Calculated properties

According to HSE06, as a correction to r2SCAN+rVV10, an orthorhombic bismuth tantalate(010) slab has a surface HSE06 ionization potential of 5.95 eV and a surface HSE06 electron affinity of 1.40 eV.